Computed values

tetragonal In$_{7}$Pt$_{2}$Pu (I4/mmm, #139) by r²SCAN → D(E$_{F}$) 0.65 per eV per atom
monoclinic Al$_{3}$GaIr$_{2}$Sc$_{2}$ (Cm, #8) by r²SCAN → D(E$_{F}$) 0.55 per eV per atom
CaIrZnSi2 (I-4m2) by r²SCAN → D(E$_{F}$) 0.49 per eV per atom
orthorhombic MnTi$_{8}$Ge$_{2}$ (Immm, #71) by r²SCAN → D(E$_{F}$) 0.65 per eV per atom